DFT results

| compound | space group | system | method | remark | result | experimental value |
|---|---|---|---|---|---|---|
| Ra2EuSbO6 | Fm-3m, #225 | - | r2SCAN | - | site moments (Eu) 5.93 μB | - |
| LaYNi2Ge4 | Amm2 | +1.5% biaxial strain in the (001) plane | N12 | - | density of states within about 0.2 eV of the Fermi level 0.475 states/eV per atom | - |
| Y5Cu4In | P4/mmm, #123 | - | r2SCAN | - | field gradient Vzz (In) -8.88 ×10²¹ V/m²; field gradient's asymmetry (In) 0.00; quadrupole coupling size (In) 166 MHz; highest NQR line (In) 27.6 MHz | - |
| Sb3AsS6 | P21/m, #11 | - | rVV10 | doubtful: the gap is so narrow that the bands may be inverted | hole mass (harmonic mean over directions) 0.615 m_e | - |
| amorphous B0.7Si0.3O1.65–4H-SiC interface | - | - | r2SCAN with hybrid band edges | a learned potential made the glass; this method failed a lab check: barrier for electrons | electron barrier 3.644 eV | - |
| LuMoO4Br(01-1) surface | P-1, #2 | outermost layer O, subsurface Br and Lu, from the bulk band edges | r2SCAN | - | surface ionization energy 7.80 eV | - |
| amorphous Zr47Al31Hf11Y11 oxynitride with 45% N | - | - | r2SCAN+rVV10 | a learned potential made the glass; this method failed its lab check; its conductivities tend to be low | Allen-Feldman thermal conductivity at 300 K 0.923 W/(m K); thermal diffusivity at 300 K 0.386 mm²/s | - |
| Hf3C2 | R-3m | - | r2SCAN | - | plasma frequency 3.62 eV; rms Fermi velocity 3.98 ×10⁵ m/s; resistivity times mean free path 16.5 ×10⁻¹⁶ Ω m²; lowest plasma frequency 3.09 eV; highest plasma frequency 3.85 eV; resistivity times mean free path along best axis 14.5 ×10⁻¹⁶ Ω m² | - |
| WPd2Cd | R-3m, #166 | - | PET-OMAD-S (machine-learned potential) | - | volume 15.8 Å³/atom | - |
| Cu3B7O13I | F-43c | - | r2SCAN+U | - | magnetic moment 0.00 μB/atom | - |
| Ta2WSi6(103) surface | I4/mmm, #139 | - | r2SCAN+rVV10 | - | work function 5.05 eV | - |
| Ta3Nb7 | C2/m, #12 | - | r2SCAN | - | elastic constant (C11) 229 GPa; elastic constant (C12) 158 GPa; elastic constant (C13) 165 GPa; elastic constant (C22) 237 GPa; elastic constant (C23) 157 GPa; elastic constant (C33) 229 GPa | - |
| TiMnFePt | F-43m | - | PBEsol | - | bulk modulus 199 GPa | - |
| a-Si-Sr-Al-O-N (cation ratio Si:Sr:Al = 50:28:22, N/(N+O) = 0.23) | - | - | r2SCAN+rVV10 | a learned potential made the glass | density 3.268 g/cm³; Young's modulus 85.071 GPa; mean coordination of the cations 4.831; mean bond length 2.079 Å; formation energy -2.695 eV/atom | - |
| Rb2CaZn2Se3S | Cm, #8 | - | r2SCAN | - | formation energy -1.41 eV/atom | - |
| chalcopyrite ZnGeP2 | - | - | an independent-particle absorption spectrum (r2SCAN, shifted to HSE06's gap) | - | calculated height of the onset of absorption above the band gap 0.56 eV; birefringence at 589 nm 0.047; refractive index at 589 nm 3.58 | size of the birefringence = 0.04 (at 10600 nm), refractive index = 3.1 (chalcopyrite, mid-infrared) |